Compound	Space group	Case	Theory	Result
cobalt monosilicide(100) surface (CoSi)	Pnma	7.9 Å slab	PBEsol+DMFT	electronic heat capacity coefficient 11.648 mJ/(mol K²)
Ba4AcS5	I4/m	-	r2SCAN+rVV10	energy above hull (E_hull) 6 meV atom⁻¹; cohesive energy 5.24 eV per atom; total density of states (TDOS) at EF 0.25 per eV per atom; γ_bare 5.8 mJ/(mol K²); volumetric mass density 4.96 g/cc; formation energy per atom including spin-orbit coupling -2.426 eV per atom
Sr2YBiSe5	C2/m	-	PET-MAD, harmonic, at constant volume, on a structure that the potential relaxed and DFT didn't	constant-volume heat capacity CV at 298 K (MLIP, harmonic approximation) 217.8 J/(mol K)
Ba2C	P4/mmm	-	r²SCAN	energy above hull (E_hull) 39 meV atom⁻¹; cohesive energy 3.93 eV per atom; total density of states (TDOS) at EF 0.69 per eV per atom; γ_bare 4.89 mJ/(mol K²); volumetric mass density 3.62 g/cc